Simulation summary

- Ga₂O(PO₄) (No. 2): r²SCAN hole mass 22° off [110] 2.7 m_0, hole mass 8° off [11̄0] 6.1 m_0, hole effective mass m_h* at 13° from the (001) normal 11 m_0
- Sm3TbO6 (R-3): r²SCAN m_h (∥ ab) 4.3 m_0, hole effective mass along [001] 16 m_0
- Li2HfBr6 (P-31m): r²SCAN+rVV10 m_h (∥ ab) 3.9 m_0, hole effective mass along [001] 0.57 m_0
- C₄H₁₂N₆O₃ (No. 2): r²SCAN+rVV10 hole mass 10° off [011] 3.0 m_0, hole mass 16° off [11̄0] 6.3 m_0, hole mass 14° off [111̄] 11 m_0
- Cs₂CaCu₂Cl₆ (cesium calcium copper chloride) (No. 12): r²SCAN+rVV10 m_h* along b 4.1 m_0, a-axis hole effective mass 6.0 m_0, hole effective mass perpendicular to the ab plane 29 m_0
- Tm(OH)₂Cl (No. 11): r²SCAN+rVV10 effective mass of holes at 8° to the a-axis 0.70 m_0, hole effective mass m_h* at 8° from the (001) normal 3.4 m_0, m_h* along b 4.1 m_0
- Li₃AsSe₄ (No. 31): r²SCAN a-axis hole effective mass 1.4 m_0, m_h* along b 1.6 m_0, hole effective mass along [001] 2.2 m_0
- C24H30N4NiO2 (P-1): r²SCAN+rVV10 effective mass of holes at 17° to the a-axis 12 m_0, hole effective mass m_h* at 19° from the b* axis 39 m_0